* MoPt2-type VPt2 [Immm]: SG4 cell volume V 84.89 Å³, number of atoms in the cell 6
* purple plague (AuAl2) [Fm-3m]: SCAN cell volume V 212.3 Å³, number of formula units Z 4
* InGaAlN3 [Cm]: PET-OMat-S+D3(BJ) (machine-learned potential) cell volume V (Z = 4) 297.6 Å³
* chalcopyrite AlLiTe2: r²SCAN+rVV10 cell volume V (16 atoms) 476.2 Å³
* Re2TaP2 [Pmm2]: GGA-PBE cell volume V (Z = 1) 75.40 Å³
* IrMnSi [Pnma]: r²SCAN cell volume V 170.6 Å³, number of formula units Z 4, volume per atom 14.22 Å³
* AlGa2As3 [P6_3mc]: PET-OMat-S (machine-learned potential) cell volume V (12 atoms) 284.6 Å³
* Pd4SiGe3 [I4mm]: r²SCAN cell volume V 246.0 Å³, number of formula units Z 2
* Zn2NiLi [Fm-3m]: r²SCAN cell volume V 194.7 Å³, number of formula units Z 4
* Hg2CuRh3Mg15 [C2/m]: HSE cell volume V 836.5 Å³, number of atoms in the cell 42, volume per atom 19.92 Å³
* Pa2CoO6 [Pbcn]: r²SCAN+U cell volume V 444.6 Å³, number of atoms in the cell 36
* Ir3Mg3Y2La [Amm2]: r²SCAN cell volume V 379.8 Å³, number of formula units Z 2, volume per atom 21.10 Å³
* NbP2 [P6/mmm]: GGA-PBEsol cell volume V 43.09 Å³, number of atoms in the cell 3
* Al4PSbAs2 [Pm]: PBE+D3(BJ) cell volume V 188.9 Å³, number of formula units Z 1
* Sc3HfC2S2 [P3m1]: r²SCAN cell volume V 121.6 Å³, number of atoms in the cell 8
* HgAs4 [P2_12_12_1]: r²SCAN cell volume V (Z = 4) 515.6 Å³, volume per atom 25.78 Å³
* Cr6WSi [Pm-3]: r²SCAN cell volume V (8 atoms) 96.90 Å³
* CdTe [Cmc21]: GGA-PBE cell volume V 287.2 Å³, number of formula units Z 4
* SnSrP [P4/nmm]: MACE-MPA-0 (machine-learned potential) cell volume V 173.2 Å³, number of atoms in the cell 6, volume per atom 28.86 Å³
* ZnRb2SiTe4 [I-42m]: OFR2 cell volume V (Z = 2) 524.3 Å³
* ZnTi2O [Cmcm]: GGA-PBEsol cell volume V 196.6 Å³, number of atoms in the cell 16
* Zr3Ni2Cu [P4/mmm]: EAM (force field) cell volume V (6 atoms) 95.02 Å³
* VTiGe2Si2 [F222]: PET-MAD-S 1.6 (machine-learned potential) cell volume V 338.1 Å³, number of atoms in the cell 24
* ordered In0.0625Ga0.9375N [Im-3m]: r²SCANh cell volume V 608.0 Å³, number of atoms in the cell 64
* KNaS2 [P-62m]: r²SCAN+rVV10 cell volume V 313.1 Å³, number of formula units Z 3
* NiMn3 [P-4m2]: r²SCAN cell volume V (4 atoms) 52.36 Å³, volume per atom 13.09 Å³
* PtHfS3Te [P3m1]: BEEF-vdW cell volume V (6 atoms) 151.4 Å³
* wurtzite InN [P63mc]: GGA-PBEsol cell volume V (Z = 2) 61.99 Å³, volume per atom 15.50 Å³
* WLiCsO4 [F-43m]: PBE+U cell volume V 626.2 Å³, number of formula units Z 4
* rutile-type ReO2: vdW-DF cell volume V (6 atoms) 67.49 Å³, volume per atom 11.25 Å³
* Ni4Pt3IrSi8 [Pm]: GGA-PBEsol cell volume V 213.5 Å³, number of atoms in the cell 16, volume per atom 13.34 Å³
* Al2Ga2InYN6 [C2]: LAK cell volume V 311.4 Å³, number of atoms in the cell 24